First-principles data

crystal; space group; method; remark; result
CsZn₂Cl₅; P31m; r²SCAN+rVV10; -; net magnetic moment 0.00 μB per formula unit
Ti₂Mn₃Al; P6₃/mmc; PBEsol; -; net moment per formula unit 0.00 μB
LuVO3; Pnma; r2SCAN; -; total spin moment 2.0 μB per formula unit
LiAg₅I₆; P3m1; r²SCAN+rVV10; -; total magnetic moment per formula unit 0.00 μB
ErCo2Si2; I4/mmm; TM; other calculations of this phase find no net moment; magnetic moment per formula unit 2.67 μB
Sb₂Te₃; Pnma; r²SCAN+D4; -; magnetic moment 0.00 μB per formula unit
MnAu₄Zn₃; I4/mmm; PBEsol; -; total spin moment 3.96 μB/formula unit
Sr₂Mn₂CuAs₂O₂; I-4m2; r2SCAN; -; magnetic moment 0.13 μB/formula unit
CaIrO3; Cmcm; PBE; -; net magnetic moment per formula unit 0.00 μB
MnCu2SO6; R3; PBEsol; "doubtful; another spin order may be lower"; net magnetic moment 3.0 μB/formula unit
Nb₂B₃; Cmcm; r2SCAN; -; total spin moment 0.00 μB/formula unit
TlScS₂; P6₃/mmc; r²SCAN+rVV10; -; magnetic moment per formula unit 0.00 μB
Y₃C; R-3m; vdW-DF3-opt2; -; magnetic moment 0.00 μB per formula unit
ZnAl2Te4; I-4; r2SCAN; -; net magnetic moment per formula unit 0.00 μB
MgPt₂Ni; I4/mmm; PBEsol; -; magnetic moment 1.02 μB per formula unit
TaRe₅Te₈; P1; r²SCAN+rVV10; -; net magnetic moment 0.00 μB per formula unit
BiHf₂₃O₄₈; Imm2; r2SCAN; -; total magnetic moment 0.00 μB per formula unit
MgCd₂Zn₂CoO₆; Cm; PBEsol; another spin order may be lower; total magnetic moment 3.15 μB/formula unit
ThRu₂Ge₂; I4/mmm; r2SCAN; -; total magnetic moment per formula unit 0.00 μB
ReO₃Cl; Pmn2₁; r²SCAN+rVV10; -; net moment 0.00 μB per formula unit
Li5CdSnBi; R3m; PBE; -; magnetic moment 0.00 μB per formula unit
Rb3Au3Bi2; R-3m; r²SCAN+rVV10; -; magnetic moment 0.00 μB per formula unit
Gd₃InO₆; R-3; r2SCAN; -; net moment 0.00 μB/formula unit
MnCrSBr2; Cm; r²SCAN+rVV10; -; total spin moment 0.00 μB per formula unit
Ti₆Zn₇; R-3m; r2SCAN; -; net magnetic moment 0.00 μB per formula unit
Li3Cr3FeO8; P-1; r2SCAN; another spin order may be lower; magnetic moment per formula unit 2.81 μB
CaBe₇Sn₈Sb₁₆; I-4; HSEsol; -; magnetic moment 0.00 μB/formula unit
FePd₃; P4/mmm; rVV10; -; total spin moment 0.00 μB per formula unit
Zr4Fe7Ge6; Im-3m; r2SCAN; other calculations of this phase find no net moment; total spin moment per formula unit 12.96 μB
Rb₂LiPO₄; Cmc2₁; r2SCAN; -; net moment 0.00 μB per formula unit
Na₂Si₂₅C₂₄H₁₅I; P1; HSEsol; -; magnetic moment per formula unit 0.00 μB
Ag₂SiO₅; P4/mmm; r2SCAN; -; total magnetic moment 1.73 μB per formula unit